DFT results

Sc6IrTe2 (P-62m), neutral Ir vacancy, Ir-rich by DFT-r2SCAN => unrelaxed formation energy 3.37 eV
ZrTi3N4 (Pm-3m), neutral Zr vacancy, Zr-rich by DFT-r2SCAN => unrelaxed formation energy 4.57 eV, change of net moment 0.0 μB
KErW2O8 (C2/c), neutral K vacancy, K-rich by DFT-r2SCAN => unrelaxed formation energy 6.11 eV, change of net moment without 4f moments 0.8 μB
SSc4 (R-3m, No. 166), V_Sc^× defect, site 6c at 0 0 0.38, Sc-rich by DFT-r2SCAN => unrelaxed formation energy 2.21 eV, change of net moment 0.4 μB
CaPtSi (P2_13, No. 198), V_Si^× defect, Si-rich by DFT-r2SCAN => unrelaxed formation energy 3.17 eV, change of net moment 0.0 μB
monoclinic InNbO4, V_In^× defect, In-rich by DFT-r2SCAN => unrelaxed formation energy 11.32 eV, change of net moment 1 μB
AcN3Np (R-3c, No. 167), V_Np^× defect, Np-rich by DFT-r2SCAN => unrelaxed formation energy 14.85 eV, change of net moment 1 μB
L12 Fe3Pt, V_Fe^× defect, Fe-rich by DFT-r2SCAN => unrelaxed formation energy 1.53 eV
olivine-type CaGeMgO4, V_Mg^× defect, Mg-rich by DFT-r2SCAN => unrelaxed formation energy 10.55 eV, change of net moment 2 μB
C16H12Ag2N8 (P-1, No. 2), V_H^× defect, site 2i at 0.2 0.92 0.56, H-rich by r2SCAN+rVV10 => unrelaxed formation energy 2.22 eV, change of net moment 1 μB
C4H20MnN4Te2 (C2/c, No. 15), V_Mn^× defect, Mn-rich by r2SCAN+rVV10 => unrelaxed formation energy 4.77 eV, change of net moment 3 μB
KLiWO4·H2O (Pbca, No. 61), V_K^× defect, K-rich by DFT-r2SCAN => unrelaxed formation energy 6.45 eV, change of net moment 1 μB
Co2RuGa3 (P4/mmm), neutral Ru vacancy, Ru-rich by DFT-r2SCAN => unrelaxed formation energy 0.88 eV, change of net moment 0.0 μB
Ba3P3Sn (P2_1/c, No. 14), V_P^× defect, site 4e at 0.34 0.03 0.08, P-rich by r2SCAN+rVV10 => unrelaxed formation energy 2.42 eV, change of net moment 1 μB
BiLuO4 (C2/c, No. 15), V_O^× defect, site 8f at 0.18 0.28 0.67, O-rich by DFT-r2SCAN => unrelaxed formation energy 2.49 eV, change of net moment 0.0 μB
Cr3GeN (P-421m), neutral Cr vacancy, site 4e at 0.21 0.71 0.43, Cr-rich by DFT-r2SCAN => unrelaxed formation energy 0.92 eV, change of net moment 3.3 μB
α′-Ag3In, V_Ag^× defect, Ag-rich by DFT-r2SCAN => unrelaxed formation energy 0.59 eV, change of net moment 0.0 μB
monoclinic Gd2MoO6, V_Gd^× defect, site 4e at 0 0.63 0.25, Gd-rich by DFT-r2SCAN => unrelaxed formation energy 14.72 eV, change of net moment 8 μB
La2WO6 (Pmn21), neutral La vacancy, site 2a at 0 0.04 0, La-rich by DFT-r2SCAN => unrelaxed formation energy 14.43 eV, change of net moment 1 μB
InPt5Si (P4/mmm, No. 123), V_Si^× defect, Si-rich by DFT-r2SCAN => unrelaxed formation energy 4.76 eV, change of net moment 0.0 μB
BLaPt2 (P6_222, No. 180), V_B^× defect, B-rich by DFT-r2SCAN => unrelaxed formation energy 1.51 eV, change of net moment 0.0 μB
ordered Sb2Se2.625S0.375 (P-1, No. 2), V_Sb^× defect, site 2i at 0.21 0.88 0.97, Sb-rich by r2SCAN+rVV10 => unrelaxed formation energy 3.37 eV
ilmenite-type O3TiZn, V_O^× defect, O-rich by DFT-r2SCAN => unrelaxed formation energy 5.85 eV, change of net moment 0.0 μB
CuGd2O4 (I4/mmm, No. 139), V_Gd^× defect, Gd-rich by DFT-r2SCAN => unrelaxed formation energy 14.33 eV, change of net moment 6 μB